DFT results

formula  symmetry  functional  result
NaNp₂Cl₈  C2/m, monoclinic  r2SCAN+U  unit cell volume 653.6 Å³; number of formula units Z 2
PdCoO₂ delafossite  -  HSE06  volume of the conventional unit cell (hexagonal axes, 12 atoms) 122.0 Å³
tetragonal PbTiO₃  P4mm, tetragonal  PBE  conventional cell volume 70.43 Å³; number of formula units Z 1
CrRu₂ZnCd  Pmmn, orthorhombic  PBEsol  cell volume (20 atoms) 287.3 Å³
K₃Ta₂NbO₉  Cmmm, orthorhombic  r2SCANh  cell volume (Z = 2) 378.7 Å³
TiNi₂  Immm, orthorhombic  PBEsol  unit-cell volume 71.77 Å³; number of atoms in the cell 6
HgGa₄P₄S  R3m, rhombohedral  PBEsol  unit cell volume (hexagonal axes) 628.3 Å³; number of formula units Z 3
Y9Al3S2O  P-3m1  HSE06  conventional cell volume 369.7 Å³; number of formula units Z 1
MgScRhPt  F4̄3m, cubic  OFR2  volume of the conventional unit cell 252.7 Å³; number of atoms in the cell 16
Pd₃Au₂Ge  Cmmm, orthorhombic  r2SCAN  conventional cell volume (24 atoms) 379.2 Å³; volume per atom 15.80 Å³
tetragonal MgH₂  -  revTPSS  cell volume (6 atoms) 59.58 Å³; volume per atom 9.930 Å³
Al₆N₂P₂SbAs  P1, triclinic  PBEsol  conventional cell volume 212.9 Å³; number of atoms in the cell 12
NaCaMnF₆  P2₁, monoclinic  r2SCAN+U+rVV10  cell volume V 228.6 Å³; number of atoms in the cell 18; volume per atom 12.70 Å³
Cu2Sb  Fm-3m  LDA  volume of the unit cell (Z = 4) 205.4 Å³; volume per atom 17.12 Å³
6H-perovskite Ba₃ZnSb₂O₉  -  HSE06+D3  volume of the unit cell 417.6 Å³; number of formula units Z 2
GaAl₂P₃  C222, orthorhombic  GFN1-xTB (tight binding)  cell volume 522.0 Å³; number of atoms in the cell 24
Hg2TeO5  Pna21  r2SCAN  unit cell volume (Z = 4) 436.8 Å³; volume per atom 13.65 Å³
SrZn₂N₂  P3̄m1, trigonal  PBE  unit-cell volume (5 atoms) 68.88 Å³
Zr₂CuAl  I4/mmm, tetragonal  PET-MAD-S 1.6 (machine-learned potential)  volume of the conventional unit cell (8 atoms) 144.9 Å³; volume per atom 18.11 Å³
GaAl₂Sb₃  Imm2, orthorhombic  PET-OMat-S (machine-learned potential)  unit-cell volume (Z = 2) 362.1 Å³
Nb₅In  P4/mmm, tetragonal  optB88-vdW  cell volume 112.6 Å³; number of atoms in the cell 6; volume per atom 18.76 Å³
Sn₃Si  P4̄m2, tetragonal  PBEsol  cell volume 122.9 Å³; number of formula units Z 1
Ta₂Pd₅RuSi₄  I4/mmm, tetragonal  PBEsol  unit cell volume (Z = 2) 339.5 Å³
ordered Mg₀.₄Hg₀.₂Zn₀.₄O  R3m, rhombohedral  LDA  unit-cell volume (hexagonal axes) 370.6 Å³; number of atoms in the cell 30
TiTaMo₄  Cmmm, orthorhombic  r2SCAN  cell volume (12 atoms) 192.0 Å³
AcV3(BO3)4  R3  r2SCAN+U  volume of the conventional unit cell (hexagonal axes, Z = 3) 630.6 Å³
Mg₃Cr₂Si₃O₁₂ garnet  -  r2SCAN+U  unit cell volume (160 atoms) 1565 Å³; volume per atom 9.780 Å³
ZrHf₃C₄  Cmmm, orthorhombic  r2SCAN  volume of the unit cell 202.2 Å³; number of formula units Z 2
Rh₅Si₃  Pbam, orthorhombic  MACE-MPA-0 (machine-learned potential)  unit cell volume (Z = 2) 215.6 Å³
EuBe₂(BO₃)₂  P1̄, triclinic  r2SCAN  volume of the conventional unit cell (11 atoms) 113.0 Å³
SnBr₄  P4̄3m, cubic  PET-OMat-S+D3(BJ) (machine-learned potential)  conventional cell volume (5 atoms) 185.2 Å³
Ag13Al5  Pm  r2SCAN  volume of the unit cell 298.8 Å³; number of formula units Z 1